DFT results

Calculations on P7 Rh12 Sr2 in #147 with DFT (r2SCAN) yield a distance between the nearest rhodium and phosphorus atoms of 2.29 Å and a distance between the nearest strontium and phosphorus atoms of 3.06 Å.

Calculations on Au1 Na3 Te2 in #214 (+2.4% uniaxial strain along [111]) with hybrid DFT (HSE06) yield a calculated minimum direct energy gap of 2.916 eV, an E(ε) − E(0) of 1.217 meV per atom and a uniaxial stress (+ tensile, − compressive) of 0.564 GPa.

With DFT (r2SCAN), we obtain for Nb5Bi4 in I4/m an incompressibility of 83 GPa.

Calculations on Pb substituting for Sn in Zr5Sn3C in P63/mcm (1 in 12) with DFT (r2SCAN) yield an electronic density of states near the Fermi level (within about 0.4 eV) of 0.521 states/eV per atom.

With r2SCAN+rVV10, we obtain for Cl8 H2 Pu1 in #2 a site-projected magnetic moment of Pu of 2.76 μ_B.

With optPBE-vdW, we obtain for Cu2GeTe3 in Cm an electronic density of states near the Fermi level (within about 0.4 eV) of 0.297 states/eV per atom.

Calculations on ScHf2N3 in P63mc with DFT (r2SCAN) yield a mean atomic volume of 12 Å³ per atom.

With r2SCAN+SOC, we obtain for Sc5 Si1 Te4 in #87 (remark: doubtful: it includes the strain energy of another functional's geometry) a formation energy per atom of -1.3 eV atom⁻¹.

With r2SCAN with spin–orbit coupling, we obtain for Ca2 Ir1 Na2 O6 in #12 a MAE/V of 5.27 MJ/m³ and a magnetic anisotropy energy (MAE) of 5.1 meV per magnetic atom.

With DFT (r2SCAN), we obtain for Zr2MnAl in P4/mmm a maximum sphere-projected spin moment of 3.75 μ_B.

With DFT (r2SCAN), we obtain for Ba6 In2 Pt1 in #14 a density of electronic states at εF of 0.57 per eV per atom.

Calculations on Fe2Zn in P-3m1 with DFT (r2SCAN) yield a mean atomic volume of 12 Å³ per atom.

Calculations on Co1 Ga1 Mn2 in #44 (at 300 K) with DFT (r2SCAN) yield a 50% thermal conductivity accumulation frequency of 117 cm^-1 and a 90% thermal conductivity accumulation frequency of 204 cm^-1.

With DFT (r2SCAN), we obtain for Ga3 Ir2 Rh1 Zn3 in #189 a spectral width of the hyperbolic regime of 0.00 eV and an interband ε2 averaged over 800–2500 nm of 30.

With DFT (r2SCAN), we obtain for an Au1 Zr2(101) slab in #139 (terminated by Zr over Zr and, on the other side, terminated by Au over Zr) a surface energy averaged over both terminations of 1.93 J m-2 and a tensile surface stress averaged over both faces and all in-plane directions of 2.0 N/m.

Calculations on LiSrC3O3N3 in C2/c with DFT (r2SCAN) yield an average Bader charge of Li of 0.90 e, an average Bader charge of Sr of 1.69 e, an average Bader charge of C of 1.85 e, an average Bader charge of O of -1.35 e and an average Bader charge of N of -1.36 e.

With r2SCAN with spin–orbit coupling, we obtain for Mn4 S8 Zn1 in #166 a spin magnetization of 0.21 T.

Calculations on Ba1 Cu1 O3 Y1 in #63 with DFT (r2SCAN) yield a distance to the convex hull of 83 meV per atom, a cohesive energy of 5.73 eV atom⁻¹ and a D_calc of 5.49 g/cm³.

Calculations on ZnAlON in Pmc21 with DFT (r2SCAN) yield a 44 component of the elastic stiffness tensor in Voigt notation of 77.2 GPa, a 55 component of the elastic stiffness tensor in Voigt notation of 70.0 GPa and a 66 component of the elastic stiffness tensor in Voigt notation of 67.7 GPa.

With hybrid DFT (HSE06), we obtain for Hf3 Sn2 in #127 an electronic density of states near the Fermi level (within about 0.2 eV) of 0.533 states/eV per atom.

With r2SCAN+rVV10, we obtain for SrYSb in I4/mmm a net magnetization of 0.087 T and a spin polarisation at the Fermi level of 46 %.

With DFT (r2SCAN), we obtain for Ge1 N1 Ti2 in #194 a square root of the Fermi-surface average of v_F² of 5.20 10⁵ m/s, a plasma frequency for light polarized along a of 5.88 eV, a plasma frequency along the b axis of 5.88 eV, a plasma energy along the c direction of 3.65 eV and a plasma frequency anisotropy ωp,max/ωp,min of 1.61.

Calculations on Ge_{Al}-Zn_{Al} in wurtzite aluminum nitride with PBE0 yield an association energy ((Ge_{Al}-Zn_{Al})^• from Ge_{Al}^• + Zn_{Al}^×, positive = bound) of 0.11 eV, an association energy ((Ge_{Al}-Zn_{Al})^× from Ge_{Al}^• + Zn_{Al}′, positive = bound) of 0.60 eV and an association energy ((Ge_{Al}-Zn_{Al})′′ from Ge_{Al}′ + Zn_{Al}′, positive = bound) of -0.23 eV.

With the study of a defect (r2SCAN+rVV10, against HSE06's band edges), we obtain for a Cl_{i} center in Bi4 S5 Se1 in #12 a defect formation energy at mid-gap under the most favorable growth conditions of 0.17 eV and a midgap interstitial formation energy E_form relative to the elemental phase of -1.19 eV.

With DFT (r2SCAN), we obtain for Al1 Zn1 in #166 an incompressibility of 90 GPa.

Calculations on Ag3 Cs2 P2 Rb1 in #166 with r2SCAN+rVV10 shifted to the HSE06 gap yield a RI (long-wavelength limit) of 2.58, an electronic part of the relative permittivity (εel) of 6.66, an index of refraction at 589 nm of 3.06, a birefringence in the long-wavelength limit of 0.077, a birefringence at 589 nm of 0.238 and a direct-transition absorption onset at α = 1 × 10⁴ cm⁻¹ of 2.29 eV.

With DFT (PBEsol), we obtain for a Fe_{Al}^× center in Al2 Fe1 Zr6 in #189 (27-atom cell) an electronic density of states near the Fermi level (within about 0.4 eV) of 1.105 states/eV per atom.

Calculations on N1 Ra2 in #166 with r2SCAN+rVV10 yield an interlayer slip barrier per unit area of 0.15 meV/Å² and an energy barrier for interlayer sliding at the more resistant gap if two exist of 0.15 meV/Å².

With r2SCAN+rVV10, we obtain for Cd2 Hg1 S2 Se1 in #36 an average QTAIM atomic volume of Hg of 25.9 Å^3, an average QTAIM atomic volume of Cd of 21.0 Å^3, an average QTAIM atomic volume of Se of 32.2 Å^3 and an average QTAIM atomic volume of S of 28.9 Å^3.

Calculations on holes in the valence band of Ba1 Bi1 F1 Se2 in #129 with r2SCAN with spin–orbit coupling (remark: The undoped crystal's own electrons and holes change the coefficient by 10 μV/K or more up to 10¹⁹ per cm³ at 600 K and up to 10²⁰ at 900 K, and the second set's often at heavier doping and lower temperature too. Those values, of which some even have their sign reversed, hang on the gap, and on giving electrons and holes the same relaxation time. r2SCAN usually makes a gap too narrow. HSE06 gives these bands a gap of 0.54 eV) yield a (S²σ/τ)_max at T = 300 K of 10 ×10¹⁰ W/(m K² s), a (S²σ/τ)_max at T = 600 K of 20 ×10¹⁰ W/(m K² s) and a (S²σ/τ)_max at T = 900 K of 30 ×10¹⁰ W/(m K² s).

With DFT (r2SCAN), we obtain for Cu1 Ga1 Mg2 in #63 a bare plasma frequency ωpl of 5.80 eV, a root mean square (RMS) electron velocity on the Fermi surface of 8.56 ×10⁵ m/s, an electrical resistivity times electron MFP of 13.5 ×10⁻¹⁶ Ω m², a lowest Drude plasma frequency of 3.43 eV, a largest principal plasma frequency of 7.04 eV and a product of bulk resistivity and mean free path (ρ0λ) along the optimal axis of 9.20 ×10⁻¹⁶ Ω m².

With PET-OMat-S (machine-learned potential), we obtain for Hg1 Pb2 Sn3 Te6 in #12 (remark: without LO-TO splitting) a highest optical phonon frequency at Γ of 109 cm^-1.